DFT results

[DFT (r2SCAN)] orthorhombic silver aluminate (AgAlO2) (Pna21, no. 33): computed minimum direct band gap = 1.49 eV
[r2SCANh] orthorhombic SiS2 (Ibam): computed minimum direct band gap = 4.33 eV
[hybrid DFT (HSE06)] RbMoH2Cl8 (P-1): computed minimum direct band gap = 1.46 eV
[r2SCAN+rVV10] tetragonal CsFRb2Te (P4/mmm, no. 123): computed minimum direct band gap = 2.64 eV, computed band gap with SOC = 2.41 eV
[hybrid DFT (HSE06)] monoclinic CaMgSn (P21/m, no. 11): computed minimum direct band gap = 0.27 eV, computed band gap with SOC = 0.13 eV, computed smallest direct gap including spin–orbit coupling (SOC) = 0.13 eV
[hybrid DFT (HSE06)] trigonal F6NaPuRb (P-31c, no. 163): computed minimum direct band gap = 3.97 eV
[DFT (r2SCAN)] monoclinic SrZnCmRuO6 (Pc, no. 7): computed minimum direct band gap = 1.35 eV
[hybrid DFT (HSE06)] BiF5 (I4/m): computed minimum direct band gap = 4.44 eV, computed band gap with SOC = 4.15 eV, computed smallest direct gap including spin–orbit coupling (SOC) = 4.46 eV
[DFT (r2SCAN)] monoclinic AlNaSe2 (C2/c, no. 15): computed minimum direct band gap = 3.04 eV
[hybrid DFT (HSE06)] monoclinic AsCdCsSe3 (P21/c, no. 14): computed minimum direct band gap = 2.83 eV, computed band gap with SOC = 2.76 eV
[hybrid DFT (HSE06)] orthorhombic lithium superoxide (LiO2) (Pbca, no. 61): computed minimum direct band gap = 1.84 eV, computed band gap with SOC = 1.84 eV
[DFT (r2SCAN)] Ba2Nb2O7 (C2/m): computed minimum direct band gap = 4.82 eV